{"formula": "BaCF", "sg": "C2/m", "case": "(010) face, 4.3 Å film", "xc": "HSE06", "mean distance to the nearest neighbour [Å]": 2.065, "distance between the film's outermost nuclei [Å]": 2.131, "shortest distance between two atoms [Å]": 1.252}
{"formula": "SrZn2Al5", "sg": "Immm", "case": "(100) face, 10.4 Å film", "xc": "r²SCAN", "mean distance to the nearest neighbour [Å]": 2.627, "distance between the film's outermost nuclei [Å]": 8.518, "shortest distance between two atoms [Å]": 2.509}
{"formula": "Mg4Pt2GaPb", "sg": "P-6m2", "case": "on the lattice of Mg4Pt2GaGe", "xc": "r²SCAN", "mean distance to the nearest neighbour [Å]": 2.622, "mean distance from the Pb site to its 3 nearest neighbours [Å]": 2.521}
{"formula": "Ti2CuIn", "sg": "P4/mmm", "case": "on the lattice of Ti2PdIn", "xc": "PBEsol", "mean distance to the nearest neighbour [Å]": 2.792, "mean distance from the Cu site to its 12 nearest neighbours [Å]": 2.864}
{"formula": "B2 TaMo", "case": "on the lattice of MoW", "xc": "PBEsol", "mean distance to the nearest neighbour [Å]": 2.720, "mean distance from the Ta site to its 8 nearest neighbours [Å]": 2.720}
{"formula": "FeIr2Pd", "sg": "R3m", "case": "(11-20) face, 4.0 Å film", "xc": "PBEsol", "mean distance to the nearest neighbour [Å]": 2.511, "distance between the film's outermost nuclei [Å]": 2.748, "shortest distance between two atoms [Å]": 2.412}
{"formula": "W4NbMo5", "sg": "P4/mmm", "case": "on the lattice of Ta4NbMo5", "xc": "r²SCAN", "mean distance to the nearest neighbour [Å]": 2.777, "mean distance from the W site to its 8 nearest neighbours [Å]": 2.779}
{"formula": "1T-MoSe2", "case": "on the lattice of NbSe2", "xc": "r2SCAN+D3(BJ)", "mean distance to the nearest neighbour [Å]": 2.567, "mean distance from the Mo site to its 6 nearest neighbours [Å]": 2.567}
{"formula": "In2Al2P3Sb", "sg": "Cm", "case": "on the lattice of In2Al2As3Sb", "xc": "r²SCAN", "mean distance to the nearest neighbour [Å]": 2.513, "mean distance from the P site to its 4 nearest neighbours [Å]": 2.556}
{"formula": "Ta2Nb", "sg": "P-3m1", "case": "(10-10) face, 16.1 Å film", "xc": "r²SCAN", "mean distance to the nearest neighbour [Å]": 2.776, "distance between the film's outermost nuclei [Å]": 14.47, "shortest distance between two atoms [Å]": 2.682}
{"formula": "V2MnRu3", "sg": "P4/mmm", "case": "(101) face, 11.3 Å film", "xc": "PBEsol", "remark": "not the ground state", "mean distance to the nearest neighbour [Å]": 2.472, "distance between the film's outermost nuclei [Å]": 9.937, "shortest distance between two atoms [Å]": 2.301}
{"formula": "Nb2MoAl", "sg": "Ama2", "case": "on the lattice of W2MoAl", "xc": "r²SCAN", "mean distance to the nearest neighbour [Å]": 2.545, "mean distance from the Nb site to its 14 nearest neighbours [Å]": 2.885}
{"formula": "La2Y2O4TeSe", "sg": "Amm2", "case": "+2% biaxial strain in the (001) plane, other dimensions held", "xc": "r²SCAN", "mean distance to the nearest neighbour [Å]": 2.532, "shortest distance from Y to its first shell of neighbours [Å]": 2.262, "longest distance from Y to its first shell of neighbours [Å]": 2.262}
{"formula": "LiBa2TiO6", "sg": "Fm-3m", "case": "on the lattice of LiBa2RuO6", "xc": "r²SCAN", "mean distance to the nearest neighbour [Å]": 2.134, "mean distance from the Ti site to its 6 nearest neighbours [Å]": 1.936}
{"formula": "Zr2AlSi2", "case": "(100) film, about 8 Å thick (on the ordered crystal's own axes), with In for the outermost Al", "xc": "PBEsol", "mean distance to the nearest neighbour [Å]": 2.609, "height between the outermost atoms [Å]": 6.851, "distance from a replaced site to the nearest atom of the rest of the film [Å]": 2.844}
{"formula": "ScSeCl", "sg": "Pmmn", "case": "on the lattice of ScSCl", "xc": "HSE06+D3", "mean distance to the nearest neighbour [Å]": 2.513, "mean distance from the Se site to its 4 nearest neighbours [Å]": 2.632}
{"formula": "SnZnSe2", "sg": "P63mc", "case": "sheet, 3 layers", "xc": "r2SCAN+D3(BJ)", "mean distance to the nearest neighbour [Å]": 2.546, "height between the outermost atoms [Å]": 20.97, "mean spacing of the layers [Å]": 8.058}
{"formula": "MnRhCl6", "sg": "C2", "case": "spins up-up-down", "xc": "rev-vdW-DF2", "mean distance to the nearest neighbour [Å]": 2.322}
{"formula": "Zr4TiTaN6", "sg": "Amm2", "case": "+2% biaxial strain in the (100) plane, other dimensions held", "xc": "r²SCAN", "mean distance to the nearest neighbour [Å]": 2.249, "shortest distance from Ti to its first shell of neighbours [Å]": 2.240, "longest distance from Ti to its first shell of neighbours [Å]": 2.268}
{"formula": "Ga2AlAsSe3", "sg": "Cm", "case": "(010) face, 9.7 Å film", "xc": "HSE06", "mean distance to the nearest neighbour [Å]": 2.360, "distance between the film's outermost nuclei [Å]": 9.697, "shortest distance between two atoms [Å]": 2.309}
{"formula": "RhO2", "sg": "R-3m", "case": "on the lattice of CoO2", "xc": "r2SCAN+D3(BJ)", "mean distance to the nearest neighbour [Å]": 1.960, "mean distance from the Rh site to its 6 nearest neighbours [Å]": 1.960}
{"formula": "Cs3AuGe4", "sg": "Pmmn", "case": "(001) face, 12.2 Å film", "xc": "HSE06", "mean distance to the nearest neighbour [Å]": 2.954, "distance between the film's outermost nuclei [Å]": 11.27, "shortest distance between two atoms [Å]": 2.530}
{"formula": "Cd4HgS4Se", "sg": "R3m", "case": "(11-20) surface, 6.2 Å film", "xc": "HSE06", "mean distance to the nearest neighbour [Å]": 2.498, "distance between the film's outermost nuclei [Å]": 4.704, "shortest distance between two atoms [Å]": 2.451}
{"formula": "monoclinic HfMo2O8", "sg": "C2/c", "case": "+3% uniaxial strain along [100], other dimensions held", "xc": "HSE06", "mean distance to the nearest neighbour [Å]": 1.822, "shortest distance from Mo to its first shell of neighbours [Å]": 1.661, "longest distance from Mo to its first shell of neighbours [Å]": 2.043}